Simulation summary

hexagonal BeLi2Si (P6_3/mmc, no. 194) by DFT-PBE -> volume of the conventional unit cell 110.7 Å³, number of formula units Z 2